Computed values

YCuPb (P63/mmc) by HSE06 hybrid DFT => unit cell volume 136.6 Å³, number of formula units Z 2
rhombohedral Zn2CdTeO6 (R3, #146) by PBEsol+D3 => cell volume V (hexagonal axes, Z = 3) 341.0 Å³
CdZnSeTe (P3m1) by Stillinger-Weber (force field) => cell volume 111.3 Å³, number of formula units Z 1
orthorhombic TaWN2 (Cmc2_1, #36) by HSE06 hybrid DFT => conventional cell volume 165.5 Å³, number of atoms in the cell 16